{"compound": "monoclinic V2Co2MgO8", "space_group": "Pm", "method": "r²SCAN+U", "enthalpy of formation [eV/atom]": -2.12}